Formula & Space group & System & Theory & Cutoff frequency for 50% of the phonon heat transport [1/cm] & Cutoff frequency for 90% of the phonon heat transport [1/cm] \\
\hline
orthorhombic MgScInS4 & Imma & 600 K & DFT (r2SCAN) & 46 & 125 \\